Calculated properties

r2SCAN+U gives CaNiSi2O6 (C2/c) a cell volume (40 atoms) of 437.2 Å³ and a volume per atom of 10.93 Å³.
r2SCAN meta-GGA predicts that Ru3GaAl2 (Cmmm) has a unit cell volume of 160.0 Å³ and a number of atoms in the cell of 12.
r2SCAN meta-GGA gives Mn3Ru3AlAs2 (P-62m) a volume of the unit cell of 130.7 Å³ and a number of formula units Z of 1.
PET-MAD-S 1.6 (machine-learned potential) gives TlI (Fm-3m) a unit cell volume of 348.8 Å³, a number of formula units Z of 4 and a volume per atom of 43.60 Å³.